formula & symmetry & functional & result \\
\hline
D019 Ti3In & P63/mmc & DFT (r2SCAN) & volume of the conventional unit cell (Z = 2) 144.1 Å³ \\
delafossite RhAgO2 & R-3m & DFT (r2SCAN) & volume of the conventional unit cell (hexagonal axes, Z = 3) 153.0 Å³ \\
monoclinic BiBaAs & P21/m & DFT-PBEsol & volume of the conventional unit cell (6 atoms) 194.3 Å³ \\
rock-salt boron phosphide & - & HISS & volume of the conventional unit cell 78.17 Å³; number of atoms in the cell 8 \\
monoclinic Os2Mg3O8 & C2/m & DFT (r2SCAN) & volume of the conventional unit cell (26 atoms) 285.0 Å³ \\
monoclinic Pd7La3Ge4 & C2/m & DFT (r2SCAN) & volume of the conventional unit cell (Z = 2) 537.9 Å³; volume per atom 19.21 Å³ \\
tetragonal CuRbC2 & P42/mmc & hybrid DFT (HSE06) & volume of the conventional unit cell 207.9 Å³; number of atoms in the cell 8; volume per atom 25.98 Å³ \\
monoclinic Pb2Cs2BrCl5 & Cm & DFT-PBEsol & volume of the conventional unit cell 676.1 Å³; number of formula units Z 2; volume per atom 33.80 Å³ \\